DFT results

HSE06, as a correction to r2SCAN+rVV10 run on RbNaTeO3 (P21/c), (011)-oriented surface, against: Si finished: HSE06 depth of the valence band maximum below the vacuum level = 5.48 eV, surface HSE06 electron affinity = 0.64 eV
HSE06, as a correction to r2SCAN+rVV10 run on TbBi2O4Br (P4/mmm), (001)-oriented surface (remark: 4f levels left out) finished: HSE06 depth of the valence band maximum below the vacuum level = 7.35 eV, surface HSE06 electron affinity = 5.12 eV
HSE06, as a correction to r2SCAN+rVV10 run on Cs2ZrO3 (cesium metazirconate) (Cmcm), (110)-oriented surface finished: HSE06 depth of the valence band maximum below the vacuum level = 4.13 eV, E_vac − E_CBM (HSE06, most stable face) = -1.29 eV